Crystal & Symmetry & Functional & Result \\
\hline
Sc-Rh-Au compound Sc$_4$Rh$_3$Au & P4/mmm & r²SCAN & conventional cell volume (8 atoms) 138.2 Å³; volume per atom 17.27 Å³ \\
PbTeO$_3$ & P2$_1$/c & MACE-MPA-0 (machine-learned potential) & volume of the conventional unit cell 388.8 Å³; number of formula units Z 4; volume per atom 19.44 Å³ \\